Computed values

compound & symmetry & functional & result \\
\hline
cubic Sn2K2O3 & - & HSEsol & magnetic moment per formula unit 0.00 μB \\
AgLuS2 (silver lutetium sulfide) & P3m1 & r2SCAN+rVV10 & net magnetic moment 0.00 μB/formula unit \\